Simulation summary

Compound; Symmetry; Method; Result
CuNi2Sn; Pm-3m, cubic; GGA-PBE; conventional cell volume (Z = 4) 217.1 Å³
GaMgRu; Pmmm, orthorhombic; GGA-PBEsol; "conventional cell volume 53.80 Å³; number of atoms in the cell 3"
C3P2Ti5; R-3m, rhombohedral; GGA-PBEsol; conventional cell volume (hexagonal axes, 30 atoms) 352.5 Å³
HfNbSi4; Amm2, orthorhombic; PET-OMAD-S (machine-learned potential); "conventional cell volume 183.0 Å³; number of formula units Z 2"
Al4AsSb3; Pmm2, orthorhombic; HSE; "conventional cell volume 220.9 Å³; number of atoms in the cell 8"
iridarsenite (As2Ir); -; r²SCAN; "conventional cell volume 211.7 Å³; number of atoms in the cell 12; volume per atom 17.64 Å³"
O6Pb2SbSc; P312, trigonal; HSE; "conventional cell volume 233.4 Å³; number of formula units Z 1"
BRh3; Cmcm, orthorhombic; r²SCAN; conventional cell volume (Z = 4) 191.8 Å³
Al2Cu; C2/m, monoclinic; GGA-PBEsol; conventional cell volume (12 atoms) 172.4 Å³
Co3Ni; Pmmn, orthorhombic; GGA-PBEsol; conventional cell volume (Z = 2) 82.98 Å³
NaInSn3Ge2; P21212; HSEsol; "conventional cell volume 401.4 Å³; number of atoms in the cell 14"
SnGeSSe3; P21/m; r2SCAN+D3(BJ)-ATM; "conventional cell volume 289.9 Å³; number of formula units Z 2"
CuOScTe; P4/nmm, tetragonal; GGA-PBEsol; conventional cell volume (Z = 2) 130.9 Å³
calcite-type BCrO3; -; r2SCAN+U+rVV10; "conventional cell volume (hexagonal axes) 258.3 Å³; number of formula units Z 6"
Al4C5Hf2; R-3m, rhombohedral; GGA-PBEsol; conventional cell volume (hexagonal axes, Z = 3) 386.1 Å³
VMo6; R-3m; GGA-PBEsol; conventional cell volume (hexagonal axes, 21 atoms) 314.4 Å³
Hf2S4Se2Zr; C2/m, monoclinic; r2SCAN+D3(BJ); "conventional cell volume 424.3 Å³; number of formula units Z 2"
Ga4InP4Sb; Cm, monoclinic; PET-OMAD-S (machine-learned potential); conventional cell volume (20 atoms) 451.5 Å³
Hg2Mg2STe3; Pmm2, orthorhombic; PET-OMat-S (machine-learned potential); "conventional cell volume 261.5 Å³; number of atoms in the cell 8; volume per atom 32.69 Å³"
O2Ti-II; Pbcn, orthorhombic; MACE-MPA-0 (machine-learned potential); "conventional cell volume 126.9 Å³; number of atoms in the cell 12"
AlPb; P4/mmm, tetragonal; GGA-PBEsol; "conventional cell volume 48.25 Å³; number of formula units Z 1; volume per atom 24.13 Å³"
Ag2Ta2P3Cl3; Amm2; WC; conventional cell volume (20 atoms) 372.1 Å³
Cd2MgSSe2; P3m1; HSE; "conventional cell volume 161.2 Å³; number of formula units Z 1; volume per atom 26.87 Å³"
Al3Hf3PdRh2; P-62m, hexagonal; r²SCAN; "conventional cell volume 152.1 Å³; number of formula units Z 1"
Ag2La2O5; C2/m, monoclinic; GGA-PBEsol; conventional cell volume (18 atoms) 267.2 Å³
CsFeGeKTe4; I222, orthorhombic; DFT-LDA; conventional cell volume (Z = 2) 507.7 Å³
AlPbTe3; P-31m; rVV10; conventional cell volume (Z = 2) 330.1 Å³
KNO3; P4bm; GGA-PBE; conventional cell volume (10 atoms) 153.2 Å³
AsGaNa; C2/m, monoclinic; PET-OMat-S (machine-learned potential); "conventional cell volume 288.3 Å³; number of atoms in the cell 12; volume per atom 24.02 Å³"
Co3Si; Pm-3m, cubic; MACE-MPA-0 (machine-learned potential); "conventional cell volume 41.99 Å³; number of atoms in the cell 4"
Br2Cl4NbV; C2, monoclinic; r2SCAN+U+rVV10; conventional cell volume (16 atoms) 405.8 Å³
BaLiP; P-6m2, hexagonal; PET-MAD-S 1.6 (machine-learned potential); "conventional cell volume 76.20 Å³; number of atoms in the cell 3"